DFT results

Compound & Space group & Method & Remark & Mixing enthalpy with respect to I-4m2 Cd3Hg2SeTe4 and I-4m2 Cd3Zn2SeTe4 [meV per atom] \\
\hline
Cd6ZnHg3Se2Te8 & C2 & PBE & doubtful: it relaxed to a cell whose proportions differ from the given one's by over 8% & 0.665 \\